DFT results

4H-AlN (space group P63mc), C on N's site, site 2a at 0 0 0.31, in the growth that favours it most / r2SCAN with HSE06 band edges / formation energy with Fermi level at valence band top (charge 0) 2.21 eV / formation energy with Fermi level at valence band top (charge -1) 4.17 eV
AgAl2O2(AsO4) (space group C2/c, #15) / DFT-r2SCAN / mean Bader charge (Ag) 0.72 e / mean Bader charge (Al) 2.59 e / mean Bader charge (As) 2.90 e / mean Bader charge (O) -1.47 e